When Ba4B2ON4 in Cmce, No. 64 is calculated with DFT-r2SCAN, the gap slope with pressure is 14.3 meV/GPa, the theoretical gap slope with log volume is -0.84 eV, the theoretical least direct gap slope with log volume is -1.42 eV and the hydrostatic bulk modulus is 58.7 GPa.